Within r2SCAN+rVV10, NaBa2AlP3 (C2/m, #12) is found to have a ΔE_hull of 0.0 meV atom⁻¹, a cohesive energy of 3.92 eV per atom and a density ρ of 3.74 g/cm3.